## tetragonal ZnCaNF [P4/nmm]
HSE06 results
volume of the unit cell (Z = 2): 103.0 Å³

## rhombohedral Cs3RbPb5PoC4O12F4 [R3m]
r2SCAN results
volume of the unit cell (hexagonal axes, Z = 3): 1736 Å³